Computed values

InSb–HgMgTe (Hg fraction 0.25) heterointerface, strained to InSb (110) | HSE06 with spin–orbit coupling (remark: this method failed a lab check: barrier for electrons) | conduction band offset (Hg0.25Mg0.75Te relative to InSb): 0.590 eV
InAlAs (In fraction 0.5625)–AlGaSb (Al fraction 0.6875) heterointerface, strained to GaSb (001) | HSE06 with spin–orbit coupling | conduction band offset (Al0.6875Ga0.3125Sb relative to In0.5625Al0.4375As): 0.876 eV | valence band offset (In0.5625Al0.4375As relative to Al0.6875Ga0.3125Sb): -0.427 eV | theoretical band gap of In0.5625Al0.4375As: 0.887 eV | theoretical band gap of Al0.6875Ga0.3125Sb: 1.335 eV
Si/Ge0.96875Sn0.03125 on Si0.96Ge0.04(110) | HSE06 with spin–orbit coupling | conduction band offset (Ge0.96875Sn0.03125 relative to Si): 0.0695 eV | valence band offset (Si relative to Ge0.96875Sn0.03125): -1.13 eV | theoretical band gap of Si: 1.11 eV | theoretical band gap of Ge0.96875Sn0.03125: 0.0515 eV
Si/Si0.21875Ge0.78125 on Si(001) | HSE06 with spin–orbit coupling | conduction band offset (Si0.21875Ge0.78125 relative to Si): 0.286 eV | valence band offset (Si relative to Si0.21875Ge0.78125): -0.820 eV | theoretical band gap of Si: 1.12 eV | theoretical band gap of Si0.21875Ge0.78125: 0.590 eV
β-AlGaO3/β-Al0.75In0.25GaO3 on β-AlGaO3(001) | a dielectric-dependent hybrid with spin–orbit coupling | conduction band offset (β-Al0.75In0.25GaO3 relative to β-AlGaO3): -0.576 eV | theoretical band gap of β-AlGaO3: 6.35 eV | theoretical band gap of β-Al0.75In0.25GaO3: 5.63 eV
InAlAs (In fraction 0.0625)–AlGaAs (Al fraction 0.375) heterointerface, strained to GaAs (001) | HSE06 with spin–orbit coupling | conduction band offset (Al0.375Ga0.625As relative to In0.0625Al0.9375As): 0.183 eV | valence band offset (In0.0625Al0.9375As relative to Al0.375Ga0.625As): -0.293 eV | theoretical band gap of In0.0625Al0.9375As: 1.92 eV | theoretical band gap of Al0.375Ga0.625As: 1.81 eV
AlGaP (Al fraction 0.3125)–In0.375Al0.0625Ga0.5625As0.125P0.875 heterointerface, strained to GaP (001) | HSE06 with spin–orbit coupling | conduction band offset (In0.375Al0.0625Ga0.5625As0.125P0.875 relative to Al0.3125Ga0.6875P): 0.0196 eV | valence band offset (Al0.3125Ga0.6875P relative to In0.375Al0.0625Ga0.5625As0.125P0.875): -0.429 eV | theoretical band gap of Al0.3125Ga0.6875P: 2.22 eV | theoretical band gap of In0.375Al0.0625Ga0.5625As0.125P0.875: 1.81 eV
InAlAs (In fraction 0.3125)–CdSSe (Se fraction 0.5) heterointerface, strained to InP (110) | HSE06 with spin–orbit coupling (remark: this method failed a lab check: barrier for electrons) | conduction band offset (CdS0.5Se0.5 relative to In0.3125Al0.6875As): -0.777 eV
AlAsSb (Sb fraction 0.875)–Al0.5625Ga0.4375As0.875Sb0.125 heterointerface, strained to InP (001) | HSE06 with spin–orbit coupling | conduction band offset (Al0.5625Ga0.4375As0.875Sb0.125 relative to AlAs0.125Sb0.875): -0.121 eV | valence band offset (AlAs0.125Sb0.875 relative to Al0.5625Ga0.4375As0.875Sb0.125): 0.381 eV | theoretical band gap of AlAs0.125Sb0.875: 1.176 eV | theoretical band gap of Al0.5625Ga0.4375As0.875Sb0.125: 1.437 eV
AlGaSb (Al fraction 0.8125)–AlAsSb (Sb fraction 0.6875) heterointerface, strained to InAs (110) | HSE06 with spin–orbit coupling | conduction band offset (AlAs0.3125Sb0.6875 relative to Al0.8125Ga0.1875Sb): -0.0764 eV | valence band offset (Al0.8125Ga0.1875Sb relative to AlAs0.3125Sb0.6875): 0.252 eV | theoretical band gap of Al0.8125Ga0.1875Sb: 1.31 eV | theoretical band gap of AlAs0.3125Sb0.6875: 1.48 eV
LaAl0.25In0.75O3–KNbO3 heterointerface, strained to LaAl0.25In0.75O3 (001) | a dielectric-dependent hybrid with spin–orbit coupling (remark: this method failed a lab check: barrier for electrons) | conduction band offset (KNbO3 relative to LaAl0.25In0.75O3): -2.377 eV
LaAl0.25Sc0.75O3–KTaO3 heterointerface, strained to KTaO3 (001) | a dielectric-dependent hybrid with spin–orbit coupling (remark: this method failed a lab check: barrier for electrons) | conduction band offset (KTaO3 relative to LaAl0.25Sc0.75O3): -2.595 eV
AlGaP (Al fraction 0.1875)–Al0.375Ga0.625As0.625P0.375 heterointerface, strained to Al0.375Ga0.625P (001) | HSE06 with spin–orbit coupling | conduction band offset (Al0.375Ga0.625As0.625P0.375 relative to Al0.1875Ga0.8125P): -0.102 eV | valence band offset (Al0.1875Ga0.8125P relative to Al0.375Ga0.625As0.625P0.375): -0.365 eV | theoretical band gap of Al0.1875Ga0.8125P: 2.24 eV | theoretical band gap of Al0.375Ga0.625As0.625P0.375: 1.78 eV
In0.0625Al0.9375As0.6875Sb0.3125–In0.1875Al0.8125As0.8125Sb0.1875 heterointerface, strained to InP (001) | HSE06 with spin–orbit coupling | conduction band offset (In0.1875Al0.8125As0.8125Sb0.1875 relative to In0.0625Al0.9375As0.6875Sb0.3125): 0.037 eV | valence band offset (In0.0625Al0.9375As0.6875Sb0.3125 relative to In0.1875Al0.8125As0.8125Sb0.1875): 0.103 eV | theoretical band gap of In0.0625Al0.9375As0.6875Sb0.3125: 1.551 eV | theoretical band gap of In0.1875Al0.8125As0.8125Sb0.1875: 1.690 eV
K0.5Ag0.5Ta0.25Nb0.75O3–KTa0.75Nb0.25O3 heterointerface, strained to NaTaO3 (001) | a dielectric-dependent hybrid with spin–orbit coupling (remark: this method failed a lab check: barrier for electrons) | conduction band offset (KTa0.75Nb0.25O3 relative to K0.5Ag0.5Ta0.25Nb0.75O3): 0.232 eV
SiGe (Ge fraction 0.71875)–SiGe (Ge fraction 0.03125) heterointerface, strained to Si (001) | HSE06 with spin–orbit coupling | conduction band offset (Si0.96875Ge0.03125 relative to Si0.28125Ge0.71875): -0.253 eV | valence band offset (Si0.28125Ge0.71875 relative to Si0.96875Ge0.03125): 0.720 eV | theoretical band gap of Si0.28125Ge0.71875: 0.630 eV | theoretical band gap of Si0.96875Ge0.03125: 1.097 eV
MgSTe (Te fraction 0.125)–CdMgSe (Cd fraction 0.625) heterointerface, strained to InP (001) | HSE06 with spin–orbit coupling | conduction band offset (Cd0.625Mg0.375Se relative to MgS0.875Te0.125): -0.998 eV | valence band offset (MgS0.875Te0.125 relative to Cd0.625Mg0.375Se): -0.332 eV | theoretical band gap of MgS0.875Te0.125: 3.386 eV | theoretical band gap of Cd0.625Mg0.375Se: 2.056 eV
AlGaAs (Al fraction 0.875)–In0.3125Ga0.6875As0.6875P0.3125 heterointerface, strained to GaAs (001) | HSE06 with spin–orbit coupling | conduction band offset (In0.3125Ga0.6875As0.6875P0.3125 relative to Al0.875Ga0.125As): -0.264 eV | valence band offset (Al0.875Ga0.125As relative to In0.3125Ga0.6875As0.6875P0.3125): -0.457 eV | theoretical band gap of Al0.875Ga0.125As: 1.96 eV | theoretical band gap of In0.3125Ga0.6875As0.6875P0.3125: 1.24 eV
SiGe (Ge fraction 0.84375)–SiGe (Ge fraction 0.46875) heterointerface, strained to Si0.25Ge0.75 (001) | HSE06 with spin–orbit coupling | conduction band offset (Si0.53125Ge0.46875 relative to Si0.15625Ge0.84375): -0.361 eV | valence band offset (Si0.15625Ge0.84375 relative to Si0.53125Ge0.46875): 0.269 eV | theoretical band gap of Si0.15625Ge0.84375: 0.899 eV | theoretical band gap of Si0.53125Ge0.46875: 0.807 eV
GaAs/In0.5625Al0.4375As0.25P0.75 on GaAs(001) | HSE06 with spin–orbit coupling | conduction band offset (In0.5625Al0.4375As0.25P0.75 relative to GaAs): 0.240 eV | valence band offset (GaAs relative to In0.5625Al0.4375As0.25P0.75): 0.505 eV | theoretical band gap of GaAs: 1.304 eV | theoretical band gap of In0.5625Al0.4375As0.25P0.75: 2.049 eV
NaNbO3–CaZr0.5Ge0.5O3 heterointerface, strained to KSbO3 (001) | a dielectric-dependent hybrid with spin–orbit coupling (remark: this method failed a lab check: barrier for electrons) | conduction band offset (CaZr0.5Ge0.5O3 relative to NaNbO3): 2.57 eV
GaAs–InAlP (In fraction 0.9375) heterointerface, strained to Al0.4375Ga0.5625As (001) | HSE06 with spin–orbit coupling | conduction band offset (In0.9375Al0.0625P relative to GaAs): -0.062 eV | valence band offset (GaAs relative to In0.9375Al0.0625P): 0.347 eV | theoretical band gap of GaAs: 1.290 eV | theoretical band gap of In0.9375Al0.0625P: 1.575 eV
PbHfO3–KNbO3 heterointerface, strained to KNbO3 (001) | a dielectric-dependent hybrid with spin–orbit coupling (remark: this method failed a lab check: barrier for electrons) | conduction band offset (KNbO3 relative to PbHfO3): -0.872 eV
Zn0.5625Cd0.4375Se0.1875Te0.8125/Hg0.6875Zn0.3125S0.0625Se0.9375 on ZnTe(001) | HSE06 with spin–orbit coupling | conduction band offset (Hg0.6875Zn0.3125S0.0625Se0.9375 relative to Zn0.5625Cd0.4375Se0.1875Te0.8125): -1.384 eV | valence band offset (Zn0.5625Cd0.4375Se0.1875Te0.8125 relative to Hg0.6875Zn0.3125S0.0625Se0.9375): 0.268 eV | theoretical band gap of Zn0.5625Cd0.4375Se0.1875Te0.8125: 1.463 eV | theoretical band gap of Hg0.6875Zn0.3125S0.0625Se0.9375: 0.347 eV